Calculated properties

r²SCAN+rVV10 gives Y₂Bi (I4/mmm, no. 139) a d ln M/d ln V of 2.99 and a K of 55.7 GPa.

r2SCAN gives Fe3C (R-3c) a maximum local moment m_max of 2.31 μ_B, a saturation magnetization of 1.99 T, a magnitude of the spin polarization at the Fermi level of 55 % and an energetic preference for ferromagnetism over the lowest-lying alternative ordering of 79 meV per magnetic atom. In the lab, Fe3C (cementite, Pnma) shows a saturation magnetisation of 1.2 T (saturation induction, approximate).

r2SCAN predicts that NiCu₃Au₂ (Cmmm, no. 65) has a 3d orbital population per Ni atom (occupied states) of 9.0, a barycentre of the filled part of the Ni 3d band referenced to the Fermi energy of -1.21 eV, a 3d orbital population per Cu atom (occupied states) of 9.8, a barycentre of the filled part of the Cu 3d band referenced to the Fermi energy of -2.57 eV, a 5d orbital population per Au atom (occupied states) of 9.7 and a barycentre of the filled part of the Au 5d band referenced to the Fermi energy of -4.96 eV.

r2SCAN gives Y₂Ni₃CuGe₄ (P4̄m2, no. 115) (remark: metallic, and in good metals electrons carry most of the heat) a K/G of 2.19, a longitudinal elastic wave velocity (vl) of 5.30 km/s, a transverse sound velocity of 2.83 km/s, a mean acoustic wave velocity of 3.16 km/s, a Debye temperature θD of 373 K and a minimum lattice thermal conductivity κ_min of 0.96 W/m·K.